crystal	symmetry	theory	remark	total magnetic moment [μB/formula unit]
GeO4Sn	I41/a, #88	r²SCAN+rVV10	-	0.00
FeGa7Mo8O32	Fmm2, #42	r²SCAN+U	-	0.00
CsNiNp2S4	Cmcm, #63	r2SCAN	-	7.00
Sc4PbCBi	I4mm	PBEsol	-	0.00
Ca2O4Tc	Pbam, #55	r2SCAN	-	0.00
MnP2V	P-3m1, #164	r2SCAN	other calculations of this phase find no net moment	1.90
lead nickelate	Pnma, #62	r²SCAN+U	-	0.00
scheelite-type cesium pertechnetate	I41/a, #88	r2SCAN	-	0.00